Computed values

r2SCAN gives Ag<sub>4</sub>(SeO<sub>4</sub>)I<sub>2</sub> (Pna2<sub>1</sub>, no. 33) a mean Bader charge (Ag) of 0.55 e, a mean Bader charge (Se) of 2.89 e, a mean Bader charge (I) of -0.33 e and a mean Bader charge (O) of -1.10 e.